Simulation summary

- HfSiC2 (space group R3m): PET-OMat-S+D3(BJ) (machine-learned potential) unit cell volume (hexagonal axes, 12 atoms) 156.6 Å³